First-principles data

According to r²SCAN, Sr3BiO6 in R-3 (+1% uniaxial strain along [0001]) has a computed band gap of 0.0 eV.
According to HSE, orthorhombic ZnGeN2 in Pna21 has a computed band gap of 3.2 eV. As measured, ZnGeN2 (Pna21) has a band gap of 3.4 eV (vapor-liquid-solid grown, photoluminescence).
At the HSE level, monoclinic BeCdSe2 in #8 (-2.25% biaxial strain in the (010) plane) shows a computed band gap of 2.7 eV.
At the HSE level, monoclinic silver zinc phosphate in #4 shows a computed band gap of 3.9 eV.
According to r²SCAN, monoclinic CeRuSi2 in #11 has a computed band gap of 0.0 eV.
At the HISS level, triclinic MnAu2Ag6 in #2 (+2% uniaxial strain along [100]) shows a computed band gap of 0.0 eV.
According to HSE, orthorhombic KEuBr3 in #63 has a computed band gap of 3.2 eV.
According to r²SCAN, a (11-20)-oriented surface of rhombohedral MgZr3Rh4 in #166 (6.8 Å film) has a computed band gap of 0.0 eV.
According to HSE, hexagonal BaReO3 in #194 has a computed band gap of 2.4 eV.
According to HSE06, corrected for spin-orbit coupling, AgTaO3 in R3c has a computed band gap of 3.5 eV.
According to GGA-PBEsol, tetragonal sodium cadmium orthophosphate in #82 (+3% biaxial strain in the (100) plane) has a computed band gap of 3.0 eV.
According to LDA, tetragonal MgHg2ZnTe4 in #121 has a computed band gap of 0.4 eV.
According to GGA-PBEsol, trigonal TiMoSi2C4 in #156 has a computed band gap of 0.0 eV.
At the rVV10 level, orthorhombic FeCoSi in #62 shows a computed band gap of 0.0 eV.
At the HSE level, a slab model of the (0001) surface of Ti3W4 (about 13 Å thick ({111} on the underlying cubic axes), with Ta for the outermost W) shows a computed band gap of 0.0 eV.
According to HSE, LiI in P63/mmc has a computed band gap of 5.4 eV. Measurements on LiI (NaCl structure, Fm-3m) find a band gap of 6.1 eV.